First-principles data

formula; symmetry; method; remark; volume [Å³/atom]
Pd6FeMn2; Fmmm; MACE-MPA-0 (machine-learned potential); not the ground state; 15.0
InAlPd2Ta2; P-4m2; DFT (LDA); -; 18.2